With DFT (r2SCAN), we obtain for EuZnGaO4 in R3m (remark: the magnetic order is undecided) a net spin moment of 0.86 μ_B/atom.

With r2SCAN+rVV10, we obtain for RbScZrO4 in P2_1/m a theoretical density of 4.03 g/cc, a decomposition energy (negative if stable) of 35 meV per atom and an atomisation energy per atom of 6.56 eV atom⁻¹.

Calculations on ThRh4Si6 in P-6m2 with DFT (r2SCAN) yield a theoretical density of 8.11 g/cc, a decomposition energy (negative if stable) of 170 meV per atom, an atomisation energy per atom of 5.76 eV atom⁻¹ and a total density of states (TDOS) at E_F of 0.28 per eV per atom.

With r2SCAN+rVV10, we obtain for YH2Cl in P2_1/m a decomposition energy (negative if stable) of 57 meV per atom.

Calculations on NaLi2AlF6 in I4_1/acd with r2SCAN+rVV10 yield an enthalpy of formation of -3.49 eV atom⁻¹.

Calculations on Hf2Ni2IrPt3 in Cmmm with DFT (r2SCAN) yield a theoretical density of 17.44 g/cc, an atomisation energy per atom of 6.69 eV atom⁻¹ and a total density of states (TDOS) at E_F of 0.43 per eV per atom.

With HSE06, with the vacuum from r2SCAN+rVV10, we obtain for the (01-12) surface of Sc4O4SeS in P-3m1 a surface ionization potential from the HSE06 hybrid functional of 5.12 eV and a surface HSE06 electron affinity of 3.01 eV.

Calculations on ZnCS3 in R-3c with DFT (PBE) yield a calculated minimum direct energy gap of 1.087 eV.

With DFT (PBEsol), we obtain for CaSnAs in P4/nmm a lowest principal resistivity ρ_min at room temperature (phonon scattering only) of 19.95 micro-ohm cm, a resistivity anisotropy ρ_max/ρ_min of 4.68, a phonon-limited electrical resistivity at 77 K from the Ziman formula of 5.43 micro-ohm cm, a temperature coefficient of the phonon-limited resistivity at room temperature of 0.35 % per K, a Drude relaxation time at room temperature of 9.7 fs and a plasma frequency (PBEsol) of 4.32 eV.

Calculations on ScAl2N3 in P3m1 with LDA (VWN) yield a calculated minimum direct energy gap of 2.992 eV.

Calculations on RuH in Fm-3m with r2SCAN+rVV10 yield a theoretical density of 10.92 g/cc, a decomposition energy (negative if stable) of 131 meV per atom, an atomisation energy per atom of 4.39 eV atom⁻¹ and a total density of states (TDOS) at E_F of 0.53 per eV per atom.

With r2SCAN+U, we obtain for Fe4Mo3O13 in P1 a net spin moment of 0.40 μ_B/atom.